When AlTaRuCo5 (Pmm2) is calculated with DFT (PBEsol), the volume of the conventional unit cell is 93.06 Å³, the number of formula units Z is 1 and the volume per atom is 11.63 Å³.
We ran r2SCAN meta-GGA on Ho2Ti2O7 pyrochlore and found that its volume of the conventional unit cell (88 atoms) is 1016 Å³ and its volume per atom is 11.55 Å³.
We ran DFT (PBEsol) on Co3Pt2Ni3 (R-3m) and found that its volume of the conventional unit cell (hexagonal axes) is 285.4 Å³, its number of formula units Z is 3 and its volume per atom is 11.89 Å³.
When ordered Cd0.125Hg0.125Zn0.75Se (P3m1) is calculated with r2SCAN meta-GGA, the volume of the conventional unit cell is 387.9 Å³ and the number of atoms in the cell is 16.
We ran DFT (PBEsol) on PdNi3Si4 (Pm) and found that its volume of the conventional unit cell is 100.2 Å³ and its number of atoms in the cell is 8.
We ran r2SCAN meta-GGA on YZr2VO8 (I-4) and found that its volume of the conventional unit cell (Z = 2) is 278.2 Å³.
We ran DFT (PBEsol) on HfSiO4 (P2) and found that its volume of the conventional unit cell is 296.4 Å³ and its number of atoms in the cell is 18.
We ran PET-OMat-S (machine-learned potential) on GeSn3O8 (C2/m) and found that its volume of the conventional unit cell is 284.9 Å³ and its number of formula units Z is 2.
We ran r2SCAN+rVV10 on Y3PdCu2 (P4/mmm) and found that its volume of the conventional unit cell is 124.4 Å³ and its number of atoms in the cell is 6.
When SiGe3 (Cmcm) is calculated with PET-MAD-S 1.6 (machine-learned potential), the volume of the conventional unit cell (16 atoms) is 353.9 Å³.
When Mg3ZnO4 (I4/mmm) is calculated with DFT (PBEsol), the volume of the conventional unit cell is 151.1 Å³ and the number of formula units Z is 2.
When Na2SrOsO5 (Immm) is calculated with r2SCAN meta-GGA, the volume of the conventional unit cell (18 atoms) is 237.6 Å³.
When VSnSe4 (P-3m1) is calculated with PBE+D3(BJ), the volume of the conventional unit cell is 269.2 Å³ and the number of formula units Z is 2.
When K2UO4 (I4/mmm) is calculated with SevenNet-0 (machine-learned potential), the volume of the conventional unit cell is 255.2 Å³ and the number of formula units Z is 2.
We ran DFT (PBEsol) on InAl2N2Sb (I-4m2) and found that its volume of the conventional unit cell (Z = 2) is 203.6 Å³.
When Mg4Ag3 (P6_3/m) is calculated with r2SCAN meta-GGA, the volume of the conventional unit cell is 263.1 Å³, the number of formula units Z is 2 and the volume per atom is 18.79 Å³.
We ran r2SCAN meta-GGA on TiSi2O6 (C222) and found that its volume of the conventional unit cell (Z = 2) is 280.2 Å³ and its volume per atom is 15.57 Å³.
We ran PET-OMat-S+D3(BJ) (machine-learned potential) on CsSrBiBr6 (P312) and found that its volume of the conventional unit cell is 385.1 Å³ and its number of formula units Z is 1.
When Cs3Na2Cl5 (Immm) is calculated with r2SCAN+rVV10, the volume of the conventional unit cell is 615.2 Å³ and the number of formula units Z is 2.
When Ag2ZnGeS2Se2 (Fmm2) is calculated with r2SCAN meta-GGA, the volume of the conventional unit cell is 738.7 Å³ and the number of formula units Z is 4.
We ran r2SCAN meta-GGA on BaLaSi2 (Cmcm) and found that its volume of the conventional unit cell is 474.9 Å³ and its number of formula units Z is 4.
When Y2AgSn (Fm-3m) is calculated with PET-OMat-S (machine-learned potential), the volume of the conventional unit cell (16 atoms) is 404.3 Å³.
We ran DFT (PBE) on NbRu2Be (Fm-3m) and found that its volume of the conventional unit cell (Z = 4) is 219.2 Å³ and its volume per atom is 13.70 Å³.
When Sc9Sb3N8 (P-3m1) is calculated with DFT (PBEsol), the volume of the conventional unit cell is 277.2 Å³, the number of formula units Z is 1 and the volume per atom is 13.86 Å³.
When Cs4ZnCdSb2H2 (Pm) is calculated with HSE06 hybrid DFT, the volume of the conventional unit cell (10 atoms) is 380.9 Å³ and the volume per atom is 38.09 Å³.
We ran r2SCAN+D3(BJ)-ATM on BeO2 (Pa-3) and found that its volume of the conventional unit cell (12 atoms) is 77.68 Å³.
We ran MS0 on L12 PtPd3 and found that its volume of the conventional unit cell (4 atoms) is 58.19 Å³ and its volume per atom is 14.55 Å³.
We ran r2SCAN meta-GGA on NaLi3I4 (Pca21) and found that its volume of the conventional unit cell is 1130 Å³ and its number of atoms in the cell is 32.
When Ba2ZnMoO6 (Fm-3m) is calculated with HSE06 hybrid DFT, the volume of the conventional unit cell is 531.5 Å³ and the number of atoms in the cell is 40.
We ran PBE+D3(BJ) on In4GaP2As3 (Imm2) and found that its volume of the conventional unit cell is 527.2 Å³ and its number of formula units Z is 2.
When B2 LiMg (Pm-3m) is calculated with DFT (PBEsol), the volume of the conventional unit cell (Z = 1) is 39.97 Å³.
When Ag2MgHf3Se8 (R-3m) is calculated with HSE06 hybrid DFT, the volume of the conventional unit cell (hexagonal axes) is 1060 Å³ and the number of formula units Z is 3.